Calculated properties

Crystal; Symmetry; System; Functional; Remark; Surface electron affinity χ [eV]
In₂(CN₂)₃(101̄1) slab; R3̄c, no. 167; top layer CN₂, then InN, from the bulk band edges; r2SCAN meta-GGA; -; 4.54
LaYAsSb(112̄0) slab; R3m, no. 160; thickness t = 4.3 Å; HSE12s; -; 3.15
zirconium triselenide(010) slab; Cmcm, no. 63; top layer 2 Se, then Zr, from the bulk band edges; r2SCAN+rVV10; -; 5.02
Ba3MgSb2O9; P63/mmc; (10-10) surface, ending in half a plane of Ba2Mg2 over O, from the bulk band edges; r2SCAN meta-GGA; -; 0.82
CaV2O6; C2/c; (001) surface, 8.3 Å film; r2SCAN meta-GGA; -; 4.16
yttrium diselenide(100) slab; P2₁/c, no. 14; top layer Se, then Y, from the bulk band edges; HSE06 hybrid DFT; -; 4.94
KNd2CuS4; Cmcm; (001) surface, ending in KCuS over S, from the bulk band edges; r2SCAN meta-GGA; 4f levels left out; 3.59
MgHfN2; I41/amd; (101) surface, ending in MgN over HfN, from the bulk band edges; HSE06 hybrid DFT; -; 2.84